Simulation summary

CsCO2N5 in C2/c, No. 15 / r2SCAN / volumetric mass density 2.90 g/cc / energy above the convex hull of competing phases 614 meV per atom / cohesive energy 4.36 eV atom⁻¹
BaCu6P2 in P4/mmm, No. 123 / r2SCAN / volumetric mass density 6.69 g/cc / energy above the convex hull of competing phases 2 meV per atom / cohesive energy 3.95 eV atom⁻¹ / density of states at the Fermi level 0.29 per eV per atom
Ba2Ti2Fe2As4O in I4/mmm, No. 139 / r2SCAN / volumetric mass density 5.81 g/cc
Li9Ti20N30 in C2, No. 5 / r2SCAN / volumetric mass density 4.27 g/cc / energy above the convex hull of competing phases 58 meV per atom / cohesive energy 5.83 eV atom⁻¹ / density of states at the Fermi level 0.14 per eV per atom